DFT results

Calculations on ScGa3Al2 (space group P-3m1) with r2SCAN, from the optical spectrum yield a free-carrier plasma energy of 4.35 eV. With r2SCAN, from the optical spectrum, we obtain for Sn2MgLi5 (space group I-42d) a free-carrier plasma energy of 4.39 eV. With r2SCAN, from the optical spectrum, we obtain for PdBaGe (space group P213) a free-carrier plasma energy of 2.14 eV. Calculations on Cd2MgSr2 (space group C2/m) with r2SCAN, from the optical spectrum yield a free-carrier plasma energy of 4.18 eV. Calculations on Tl3Y2O2 (space group I4/mmm) (wavelength: 633, thickness: 10) with r2SCAN+rVV10, from the optical spectrum yield a free-carrier plasma energy of 5.43 eV. With r2SCAN, from the optical spectrum, we obtain for AlPd6Se2 (space group I4mm) a free-carrier plasma energy of 2.89 eV. Calculations on PdMgLi (space group Pnma) (wavelength: 633, thickness: 10) with PBE, from the optical spectrum yield a free-carrier plasma energy of 5.70 eV. With r2SCAN, from the optical spectrum, we obtain for thorium diantimonide (space group P4/nmm) a free-carrier plasma energy of 4.49 eV. Calculations on Au2Ca (space group I4/mmm) (wavelength: 633, thickness: 10) with PBEsol, from the optical spectrum yield a free-carrier plasma energy of 4.91 eV. Calculations on TaNbN2Br2 (space group Pmm2) with r2SCAN+rVV10, from the optical spectrum yield a free-carrier plasma energy of 3.65 eV. Calculations on AlGaLi (space group Cmmm) (wavelength: 250, thickness: 10) with PBEsol, from the optical spectrum yield a free-carrier plasma energy of 7.68 eV. Calculations on TaCd2AgF6 (space group P-31m) with r2SCAN, from the optical spectrum yield a free-carrier plasma energy of 4.83 eV. Calculations on Nb2Sn (space group I4/mmm) with r2SCAN, from the optical spectrum yield a free-carrier plasma energy of 3.98 eV. With r2SCAN, from the optical spectrum, we obtain for BeThSiC2 (space group P3m1) (wavelength: 633, thickness: 10) a free-carrier plasma energy of 3.91 eV. With PBEsol, from the optical spectrum, we obtain for YScSe2 (space group P-3m1) (wavelength: 633, thickness: 10) a free-carrier plasma energy of 3.66 eV. Calculations on Sr3Pt (space group I4/mcm) (wavelength: 633, thickness: 10) with PBE, from the optical spectrum yield a free-carrier plasma energy of 2.76 eV. With PBEsol, from the optical spectrum, we obtain for Ga2ZnPt2Si (space group P-4m2) (wavelength: 532, thickness: 10) a free-carrier plasma energy of 7.06 eV. Calculations on SnSc (space group I41/amd) with r2SCAN, from the optical spectrum yield a free-carrier plasma energy of 3.11 eV. Calculations on AlGaMg (space group I41/amd) with r2SCAN, from the optical spectrum yield a free-carrier plasma energy of 8.44 eV. With r2SCAN, from the optical spectrum, we obtain for CuSb2Te2I (space group P-3m1) a free-carrier plasma energy of 2.38 eV. With r2SCAN, from the optical spectrum, we obtain for L12 MnZn3 (space group Pm-3m) a free-carrier plasma energy of 4.49 eV. Calculations on ZrHg4Cl5 (space group Amm2) (wavelength: 633, thickness: 10) with r2SCAN+rVV10, from the optical spectrum yield a free-carrier plasma energy of 3.32 eV. Calculations on In3Mg2Te5 (space group Immm) with r2SCAN+rVV10, from the optical spectrum yield a free-carrier plasma energy of 4.07 eV. Calculations on CuSeS (space group Pca21) with r2SCAN, from the optical spectrum yield a free-carrier plasma energy of 3.96 eV.